Calculated properties

K$_{2}$S$_{3}$(010)/MgS(100) junction
functional: r2SCAN+rVV10
work of separation: 0.519 J/m²
shortest distance across: 2.75 Å
interface dipole: -2.06 eV

R-3m PdCoO2(01-12) on Fd-3m ZnGa2O4(110)
functional: r2SCAN+rVV10
remark: this method failed a lab check: work of separation
work of separation: 1.33 J/m²

CaMg$_{2}$Bi$_{2}$(0001)/orthorhombic BaTiO$_{3}$(100) junction
functional: r2SCAN+rVV10
work of separation: 1.39 J/m²
shortest distance across: 2.04 Å

CuInTe$_{2}$(001)/Li$_{3}$TaO$_{4}$(001) junction
functional: r2SCAN+rVV10
work of separation: 0.308 J/m²
shortest distance across: 2.35 Å
interface dipole: 1.51 eV

KNbO$_{3}$(100)/BaSnO$_{3}$(100) junction
functional: r2SCAN+rVV10
work of separation: 1.18 J/m²
shortest distance across: 2.07 Å
interface dipole: -2.23 eV

PaAs$_{2}$(001)/Cu(100) junction
functional: r2SCAN+rVV10
work of separation: 2.14 J/m²
shortest distance across: 2.29 Å
contact potential: 0.0417 eV

Co$_{2}$FeAl(111)/CdBr$_{2}$(0001) [4H polytype] junction
functional: r2SCAN+rVV10
remark: this method failed a lab check: work of separation
work of separation: 0.564 J/m²

Ni$_{3}$Se$_{2}$(01$\bar{1}$2)/LaSb$_{5}$O$_{12}$(10$\bar{1}$4) junction
functional: r2SCAN+rVV10
remark: this method failed a lab check: work of separation
work of separation: 0.796 J/m²

Cr$_{2}$AlC(0001)/NdGa$_{2}$(0001) junction
functional: r2SCAN+rVV10
work of separation: 3.82 J/m²
shortest distance across: 2.40 Å
contact potential: 0.38 eV

TiAl(101)/CaO(001) (rock salt structure)
functional: r2SCAN+rVV10
remark: this method failed a lab check: a work of adhesion's change between two substrates
work of separation: 1.06 J/m²
work of adhesion (at most twice the metal's surface energy): 1.06 J/m²
contact angle: 119 degrees

Pnma Co2Si(100) on P-1 CaGe2O5(10-1)
functional: r2SCAN+rVV10
remark: this method failed a lab check: work of separation
work of separation: 2.29 J/m²

AlInAs$_{2}$(001) [zincblende (100)]/hexagonal MoTe$_{2}$(0001) junction
functional: r2SCAN+rVV10
work of separation: 0.331 J/m²
shortest distance across: 3.18 Å
interface dipole: 0.355 eV

Sn(100)/Ga$_{2}$O$_{3}$(0001) (corundum structure)
functional: r2SCAN+rVV10
remark: this method failed a lab check: a work of adhesion's change between two substrates
work of separation: 0.95 J/m²
work of adhesion (at most twice the metal's surface energy): 0.95 J/m²
contact angle: 53 degrees

Ti$_{2}$GaN(10$\bar{1}$1)/ScSb(100) junction
functional: r2SCAN+rVV10
work of separation: 1.65 J/m²
shortest distance across: 2.61 Å
contact potential: -0.33 eV

Co$_{2}$MnGe(100)/MgO(100) junction
functional: r2SCAN+rVV10
remark: this method failed a lab check: work of separation
work of separation: 2.03 J/m²

Ti$_{2}$O(01$\bar{1}$1)/Si$_{3}$Ge(210) [diamond structure (310)] junction
functional: r2SCAN+rVV10
remark: this method failed a lab check: work of separation
work of separation: 2.54 J/m²

LiF(100)/Y$_{2}$MoO$_{6}$(100) junction
functional: r2SCAN+rVV10
work of separation: 0.81 J/m²
shortest distance across: 1.95 Å
interface dipole: -0.68 eV

Y$_{6}$WO$_{12}$(10$\bar{1}$1)/AlPO$_{4}$(0001) junction
functional: r2SCAN+rVV10
work of separation: 2.51 J/m²
shortest distance across: 1.73 Å
interface dipole: -0.375 eV

Ti$_{6}$Ge$_{5}$(011)/KTbS$_{2}$(10$\bar{1}$4) junction
functional: r2SCAN+rVV10
remark: this method failed a lab check: work of separation
work of separation: 1.16 J/m²

BaAg$_{5}$(0001)/Sr$_{4}$As$_{2}$O(001) junction
functional: r2SCAN+rVV10
remark: this method failed a lab check: work of separation
work of separation: 1.00 J/m²

CoGa(111)/NbSe$_{2}$(0001) junction
functional: r2SCAN+rVV10
work of separation: 1.78 J/m²
shortest distance across: 2.19 Å
contact potential: -1.26 eV

Ti$_{2}$Se(100)/hexagonal NbN(10$\bar{1}$0) junction
functional: r2SCAN+rVV10
work of separation: 3.04 J/m²
shortest distance across: 1.86 Å
contact potential: -1.71 eV

F-43m TiNiSn(110) on C2/m BaBiO3(10-1)
functional: r2SCAN+rVV10
work of separation: 3.54 J/m²
shortest distance across: 1.73 Å
interface dipole: -0.19 eV

NiGe(001)/hexagonal NbN(10$\bar{1}$0) junction
functional: r2SCAN+rVV10
work of separation: 2.02 J/m²
shortest distance across: 1.92 Å
contact potential: -1.03 eV

KAlF$_{4}$(001)/SnO$_{2}$(100) junction
functional: r2SCAN+rVV10
work of separation: 0.165 J/m²
shortest distance across: 2.97 Å
interface dipole: 0.0284 eV

F-43m LiZnP(110) on F-43m BAs(110)
functional: r2SCAN+rVV10
work of separation: 1.04 J/m²
shortest distance across: 1.97 Å
interface dipole: -1.56 eV

Pm-3m NbRh3(110) on Fm-3m TiC(100), fit 2
functional: r2SCAN+rVV10
work of separation: 3.19 J/m²
shortest distance across: 2.02 Å
contact potential: -0.271 eV

Cmcm V2B3(010) on P63mc AlN(10-10)
functional: r2SCAN+rVV10
remark: this method failed a lab check: work of separation
work of separation: 2.79 J/m²

Ni(100)/NiSi(001) junction, fit 2
functional: r2SCAN+rVV10
work of separation: 4.36 J/m²
shortest distance across: 2.17 Å
contact potential: 0.570 eV

CuCrO$_{2}$(1$\bar{1}$02)/MgF$_{2}$(100) junction
functional: r2SCAN+rVV10
work of separation: 0.86 J/m²
shortest distance across: 1.98 Å
interface dipole: -0.74 eV

C2/m CuAl(001) on P6/mmm NbAu2(10-10)
functional: r2SCAN+rVV10
work of separation: 3.82 J/m²
shortest distance across: 2.60 Å
contact potential: -0.16 eV

Au(111)/Si$_{2}$N$_{2}$O(010) (sinoite structure)
functional: r2SCAN+rVV10
remark: this method failed its lab check
work of separation: 1.18 J/m²
work of adhesion (at most twice the metal's surface energy): 1.18 J/m²
contact angle: 92 degrees